Calculated properties

According to r2SCAN shifted to the HSE06 gap, Tc2AcO8Br (space group C2/m, no. 12) has a b-axis refractive index at 589 nm of 1.98, a n(589 nm) at 30° from the a axis of 2.01 and a n at 589 nm along the indicatrix axis 35° from the crystallographic c axis of 2.03.